Calculated properties

formula	symmetry	method	result	experiment
elemental bismuth (Bi)	#59	r²SCAN+rVV10	energy above the ground-state hull 36 meV per atom; cohesive energy per atom 2.51 eV atom⁻¹; density of states at the Fermi level 0.18 per eV per atom; band value of the electronic specific heat coefficient 0.43 mJ/(mol K²); theoretical density 9.99 g/cm³; energy of formation including the spin-orbit interaction 0.043 eV atom⁻¹	Bi (R-3m): cohesive energy 2.15 eV per atom (0 K), Sommerfeld coefficient 0.008 mJ/(mol K²), density 9.747 g/cm³ (at STP)
Mg4VPd15	#123	DFT (r2SCAN)	energy above the ground-state hull 9 meV per atom; cohesive energy per atom 4.08 eV atom⁻¹; density of states at the Fermi level 0.89 per eV per atom; band value of the electronic specific heat coefficient 41.8 mJ/(mol K²); theoretical density 9.63 g/cm³	-
BiPt4Te8	#166	r²SCAN+rVV10	energy above the ground-state hull 128 meV per atom; cohesive energy per atom 3.90 eV atom⁻¹; density of states at the Fermi level 0.36 per eV per atom; band value of the electronic specific heat coefficient 11.2 mJ/(mol K²); theoretical density 8.56 g/cm³; energy of formation including the spin-orbit interaction -0.257 eV atom⁻¹	-
La2CoGa2	C2/m	DFT (r2SCAN)	energy above the ground-state hull 87 meV per atom; cohesive energy per atom 4.12 eV atom⁻¹; density of states at the Fermi level 0.60 per eV per atom; band value of the electronic specific heat coefficient 7.05 mJ/(mol K²); theoretical density 6.91 g/cm³	-
La2Pt3ZnSi4	#115	DFT (r2SCAN)	energy above the ground-state hull 0.0 meV per atom; cohesive energy per atom 5.58 eV atom⁻¹; density of states at the Fermi level 0.34 per eV per atom; band value of the electronic specific heat coefficient 8.0 mJ/(mol K²); theoretical density 9.44 g/cm³; energy of formation including the spin-orbit interaction -1.066 eV atom⁻¹	-
BaCu3Ga	#74	DFT (r2SCAN)	energy above the ground-state hull 67 meV per atom; cohesive energy per atom 3.45 eV atom⁻¹; density of states at the Fermi level 0.38 per eV per atom; band value of the electronic specific heat coefficient 4.50 mJ/(mol K²); theoretical density 6.55 g/cm³	-
Gd2PtAl6Si4	R-3m	DFT (r2SCAN)	energy above the ground-state hull 0.0 meV per atom; cohesive energy per atom 4.72 eV atom⁻¹; density of states at the Fermi level 0.23 per eV per atom; band value of the electronic specific heat coefficient 6.9 mJ/(mol K²); theoretical density 5.10 g/cm³	-
Nb5Cu4Ge4	#87	DFT (r2SCAN)	energy above the ground-state hull 0.0 meV per atom; cohesive energy per atom 5.25 eV atom⁻¹; density of states at the Fermi level 0.29 per eV per atom; band value of the electronic specific heat coefficient 8.7 mJ/(mol K²); theoretical density 8.60 g/cm³	-